Computed values

Calculations on Ti2CuIn (space group I4/mmm) with DFT (r2SCAN) yield a volume of the conventional unit cell (Z = 4) of 266.2 Å³ and a volume per atom of 16.64 Å³.
Calculations on Er2NBr2 (space group P-3m1) with r2SCAN+rVV10 yield a volume of the conventional unit cell (5 atoms) of 107.2 Å³.
Calculations on FeIr3 (space group Pm-3m) with MS-B86bl yield a volume of the conventional unit cell of 54.29 Å³, a number of atoms in the cell of 4 and a volume per atom of 13.57 Å³.
With DFT (r2SCAN), we obtain for LaGaN2 (space group P4/nmm) a volume of the conventional unit cell (8 atoms) of 110.8 Å³ and a volume per atom of 13.85 Å³.